DFT results

* Cu2CdSnSe2Te2 in Fmm2: DFT (r2SCAN) (remark: doubtful: the average over energy may be far from the value at the Fermi level itself, and can even change the other way) electronic density of states near the Fermi level (within about 0.4 eV) 0.124 states/eV per atom
* Ti3ZrS3Se5 in Cm, at 8 GPa: DFT-LDA (remark: doubtful: the average over energy may be far from the value at the Fermi level itself, and can even change the other way) electronic density of states near the Fermi level (within about 0.4 eV) 0.315 states/eV per atom
* Ca2MgTl4Al2 in C2/m: DFT (r2SCAN) electronic density of states near the Fermi level (within about 0.4 eV) 0.385 states/eV per atom
* CaCoNiSi2 in I-4m2: DFT (r2SCAN) electronic density of states near the Fermi level (within about 0.4 eV) 0.614 states/eV per atom
* CoPt7Ni6 in C2/m, Cu dopant on a Pt site (CuPt) (site 1 of 4), 1 in 21: DFT (PBEsol) electronic density of states near the Fermi level (within about 0.4 eV) 1.410 states/eV per atom, spin polarisation near the Fermi level -36.99 %, largest on-site spin moment 1.978 μB
* MgTiCu4 in F-43m, neutral Cu vacancy (VCu), 24-atom cell: rev-vdW-DF2 electronic density of states near the Fermi level (within about 0.4 eV) 0.745 states/eV per atom
* Ag2CuSnSe4 in I-4: hybrid DFT (HSE06) electronic density of states near the Fermi level (within about 0.4 eV) 0.480 states/eV per atom
* VIr3 in Pm-3m, Co dopant on an Ir site (Co_Ir), 1 in 24: DFT (r2SCAN) electronic density of states near the Fermi level (within about 0.4 eV) 0.589 states/eV per atom
* Nb4TeS in Imma: DFT-LDA electronic density of states near the Fermi level (within about 0.4 eV) 0.642 states/eV per atom
* Sc2HfZrN4 in P4/mmm, 2 + 2 superlattice: DFT (PBEsol) electronic density of states near the Fermi level (within about 0.4 eV) 0.216 states/eV per atom
* Mo5Ni6Al in Immm: HSE03 electronic density of states near the Fermi level (within about 0.4 eV) 0.719 states/eV per atom
* Ta5C2N3 in P-6m2, neutral N interstitial (N_i), 40-atom cell: DFT (PBEsol) electronic density of states near the Fermi level (within about 0.4 eV) 0.274 states/eV per atom
* In4GaAlSb6 in Pmm2, Pb dopant on an In site (PbIn) (site 2 of 4), 1 in 8: vdW-DF2 electronic density of states near the Fermi level (within about 0.4 eV) 0.459 states/eV per atom
* C10H6Br2AgCl4N2 in P-1, at 1 GPa: PBEsol+D3(BJ) (remark: doubtful: the average over energy may be far from the value at the Fermi level itself, and can even change the other way) electronic density of states near the Fermi level (within about 0.4 eV) 0.113 states/eV per atom
* BaLaFeBiO6 in Cm, neutral Bi interstitial (Bi_i), 30-atom cell: DFT (r2SCAN) electronic density of states near the Fermi level (within about 0.4 eV) 0.076 states/eV per atom, spin polarisation near the Fermi level 92.79 %, net spin magnetic moment per cell 13 μB, largest on-site spin moment 3.774 μB
* Hf3P in I-4: DFT (r2SCAN) electronic density of states near the Fermi level (within about 0.4 eV) 0.604 states/eV per atom
* Nb4TeS7 in P3m1, +1.12% shear strain between [11-20] and [0001]: GFN1-xTB (tight binding) (remark: doubtful: it relaxed to a cell whose proportions differ from the given one's by over 8%) electronic density of states near the Fermi level (within about 0.4 eV) 0.890 states/eV per atom, ΔE vs. the undeformed cell -24.16 meV/atom, shearing stress (τ) 0.097 GPa
* Nb2CoAl4 in Cm, spins ferromagnetic: HSEsol electronic density of states near the Fermi level (within about 0.4 eV) 0.252 states/eV per atom, spin polarisation near the Fermi level -1.28 %, largest on-site spin moment 1.824 μB
* YCuSi in P4/nmm, In dopant on a Si site (InSi), 1 in 8: hybrid DFT (HSE06) electronic density of states near the Fermi level (within about 0.4 eV) 0.272 states/eV per atom
* Zr4TiHfN6 in P3m1: LDA+SOC electronic density of states near the Fermi level (within about 0.4 eV) 0.334 states/eV per atom
* A15 Mo3Sn in Pm-3n: optB88-vdW electronic density of states near the Fermi level (within about 0.4 eV) 0.622 states/eV per atom
* Zr5Ti5Ge6 in Amm2, neutral Zr vacancy (VZr) (next to 5 Ge, 5 Ti and 5 Zr), 32-atom cell: hybrid DFT (HSE06) electronic density of states near the Fermi level (within about 0.4 eV) 0.426 states/eV per atom
* Ti5Ge2Si in Fmmm: r²SCAN+SOC electronic density of states near the Fermi level (within about 0.4 eV) 1.011 states/eV per atom
* NbV5Mo2 in I4/mmm: optB88-vdW electronic density of states near the Fermi level (within about 0.4 eV) 1.325 states/eV per atom